According to DFT (PBEsol), Nb5Fe intermetallic (space group Cmmm) has a unit cell volume of 194.5 Å³, a number of formula units Z of 2 and a volume per atom of 16.21 Å³.